r2SCAN+DMFT at 600 K with a fixed double counting run on FeIr2 in Immm finished: daylight transmittance of a 10 nm film of the metal from dynamical mean-field theory = 11 %, PM-phase bandgap Eg in the DMFT calculation of optical spectra = 0.0 eV, ∫σ_DMFT(ω)dω/∫σ_band(ω)dω for ħω below 0.5 eV = 78 %, absorption coefficient at a wavelength of 5000 nm from dynamical mean-field theory = 64.6 per μm, reflectivity at 5000 nm (DMFT) = 95 %, DMFT solar absorptance of a flat surface = 23.4 %